Simulation summary

With RPA@r2SCAN, we obtain for Bi2S2Se (R-3m) a formation energy from the elements of -0.4 eV per atom. With r²SCAN, we obtain for Sn2Cr(011) surface (Fddd) (top layer Sn, then Cr) a surface formation energy of 0.6 J m-2. With r²SCAN, we obtain for TaInO (P2_1/m) a magnetic moment per atom of 0.0 μ_B/atom. With HSE, we obtain for beta-Cu2HgI4 (I-42m) (+3% uniaxial strain along [001], other dimensions held) an average distance from each atom to its closest neighbor of 2.683 angstrom, a shortest center-to-vertex distance in the I coordination polyhedron of 2.656 angstrom and a distance from I to its farthest first-shell neighbor of 2.847 angstrom.